First-principles data

When Pb2TiSnO6 (space group P4/mmm) is calculated with HSE06 hybrid DFT, the unit-cell volume is 127.9 Å³, the number of formula units Z is 1 and the volume per atom is 12.79 Å³.
We ran PBE0 on β-NiS and found that its conventional cell volume (hexagonal axes) is 266.6 Å³, its number of atoms in the cell is 18 and its volume per atom is 14.81 Å³.
When BaAs2O6 (space group C2/c) is calculated with r2SCAN meta-GGA, the cell volume V (36 atoms) is 513.0 Å³.
We ran DFT (PBEsol) on HfTi2VSi8 (space group Pm) and found that its unit-cell volume (12 atoms) is 170.6 Å³ and its volume per atom is 14.21 Å³.
When Ba4SeSH4 (space group Cmmm) is calculated with HSE06 hybrid DFT, the conventional cell volume is 470.9 Å³, the number of atoms in the cell is 20 and the volume per atom is 23.54 Å³.
When Pt5Si2 (space group P4/mmm) is calculated with r2SCAN meta-GGA, the volume of the unit cell is 104.6 Å³, the number of atoms in the cell is 7 and the volume per atom is 14.95 Å³.
When NaMn2CrO6 (space group C2/c) is calculated with DFT (PBEsol), the unit cell volume (Z = 4) is 471.6 Å³.
We ran MACE-MPA-0 (machine-learned potential) on Ca2CdPt4Ge3 (space group P-4m2) and found that its cell volume V (10 atoms) is 197.5 Å³.
We ran r2SCAN meta-GGA on Zn3CdTe4 (space group P-43m) and found that its volume of the conventional unit cell is 241.5 Å³ and its number of formula units Z is 1.
When PbHfO3 (space group R3m) is calculated with r2SCAN meta-GGA, the unit-cell volume (hexagonal axes) is 216.0 Å³, the number of formula units Z is 3 and the volume per atom is 14.40 Å³.
When Na4Au2PAs (space group Amm2) is calculated with PET-OMat-S (machine-learned potential), the cell volume (16 atoms) is 364.4 Å³ and the volume per atom is 22.77 Å³.
When Fe7Pt (space group I4/mmm) is calculated with DFT-LDA, the volume of the unit cell (16 atoms) is 179.8 Å³ and the volume per atom is 11.24 Å³.